Computed values

Compound & Symmetry & Method & Result \\
\hline
zinc-blende AlP & F$\bar{4}$3m, no. 216 & PBE+D3 & unit-cell volume 162.2 Å³; number of formula units Z 4 \\
Ga$_{2}$RuNp & Cmcm, no. 63 & r2SCAN meta-GGA & unit-cell volume 291.4 Å³; number of formula units Z 4 \\
As2O3 & Pna21 & HSE06+D3 & unit-cell volume 318.4 Å³; number of atoms in the cell 20 \\
LiNi2Sn & Fm-3m & r2SCAN meta-GGA & unit-cell volume 210.4 Å³; number of formula units Z 4 \\
Ga$_{2}$HgPdLa & F222, no. 22 & HISS+SOC & unit-cell volume (Z = 4) 417.2 Å³ \\
BeIrRuO & P3m1, no. 156 & r2SCAN meta-GGA & unit-cell volume (24 atoms) 251.5 Å³ \\
Mn$_{5}$Ge$_{3}$ & P6$_{3}$/mcm, no. 193 & r2SCAN meta-GGA & unit-cell volume (16 atoms) 224.0 Å³ \\
Hf2ZrCrN4 & Pmmm & TM & unit-cell volume (8 atoms) 88.33 Å³; volume per atom 11.04 Å³ \\
B20 NiSi & P2$_{1}$3, no. 198 & DFT (PBEsol) & unit-cell volume (8 atoms) 89.27 Å³ \\
ordered Hg$_{0.25}$Zn$_{0.75}$Se$_{0.5}$Te$_{0.5}$ & P3m1, no. 156 & PET-OMAD-S (machine-learned potential) & unit-cell volume 213.3 Å³; number of atoms in the cell 8 \\
TaFeLaBaO$_{6}$ & Cm, no. 8 & r2SCAN meta-GGA & unit-cell volume (Z = 2) 265.3 Å³ \\
Zn$_{3}$CdS$_{2}$Te$_{2}$ & R3m, no. 160 & PET-MAD-S 1.6 (machine-learned potential) & unit-cell volume (hexagonal axes) 606.0 Å³; number of formula units Z 3 \\
Li$_{3}$SbSe$_{3}$S & Cm, no. 8 & PET-OMat-S+D3(BJ) (machine-learned potential) & unit-cell volume (16 atoms) 370.9 Å³; volume per atom 23.18 Å³ \\
Sc3Pd2Hg & P4/mmm & HSE12s & unit-cell volume 115.5 Å³; number of atoms in the cell 6; volume per atom 19.25 Å³ \\
UH2O4 & Cmce & r2SCAN meta-GGA & unit-cell volume 300.9 Å³; number of atoms in the cell 28 \\
MoVSi$_{4}$ & C2/m, no. 12 & r2SCAN meta-GGA & unit-cell volume 155.9 Å³; number of atoms in the cell 12; volume per atom 12.99 Å³ \\